Simulation summary

Q: What does r²SCAN give for scheelite-type O<sub>4</sub>VY [I4<sub>1</sub>/a]?
A: The magnetic moment per atom is 0.00 μ_B/atom.

Q: What does r²SCAN give for CaO<sub>6</sub>SrZr<sub>2</sub> [Pmn2<sub>1</sub>]?
A: The magnetic moment per atom is 0.00 μ_B/atom.

Q: What does r2SCAN+rVV10 give for MgS<sub>2</sub>Zn [I-42d]?
A: The magnetic moment per atom is 0.00 μ_B/atom.

Task: estimate the r²SCAN result for CaGeZn [P6<sub>3</sub>/mmc].
Answer: magnetic moment per atom 0.00 μ_B/atom